Calculations on Ag3As2Se4 [C2/c] with DFT-r2SCAN yield an Ag-4d N(E_F) per eV per Ag atom of 0.15, an As-4s N(E_F) per eV per As atom of 0.018, an As-4p N(E_F) per eV per As atom of 0.078 and a Se-4p N(E_F) per eV per Se atom of 0.43.
Calculations on Fddd TiSi2(001)/Pm-3m RbAu(110) with r2SCAN+rVV10 (remark: this method failed a lab check: work of separation) yield a separation work of 0.999 J/m^2.
Calculations on Sc3Ga2Ge3 [I4cm] with DFT-r2SCAN yield a bulk modulus B_0 of 86 GPa.
Calculations on Ag3Au5 [P-1] with DFT-r2SCAN yield a resistivity–mean free path product along the worst axis of 13.6 ×10⁻¹⁶ Ω m².